compound	symmetry	functional	remark	formation energy [eV per atom]
hexagonal Sc4CdC2S	#187	optPBE-vdW	doubtful: it includes the strain energy of another functional's geometry	-1.0